r2SCAN predicts that Li2EuGeSeS3 [Cm] has a quadrupole coupling size (Eu) of 47.4 MHz, a highest NQR line (Eu) of 13.5 MHz, a field gradient Vzz (Ge) of 1.18 ×10²¹ V/m², a field gradient's asymmetry (Ge) of 0.62, a quadrupole coupling size (Ge) of 5.57 MHz and a highest NQR line (Ge) of 0.899 MHz.

r2SCAN gives SrMgPd2Zn2 [P-3m1] a quadrupole coupling size (Mg) of 4.19 MHz, a highest NQR line (Mg) of 1.26 MHz, a field gradient Vzz (Pd) of 2.16 ×10²¹ V/m², a field gradient's asymmetry (Pd) of 0.00, a quadrupole coupling size (Pd) of 34.4 MHz and a highest NQR line (Pd) of 10.3 MHz.